First-principles data

Calculations on intermetallic Li2Pt5Al in Pbam with a learned potential yield a MLIP-relaxed energy of the most stable alternative polymorph from a structure search relative to the MLIP-relaxed crystal of -12 meV/atom.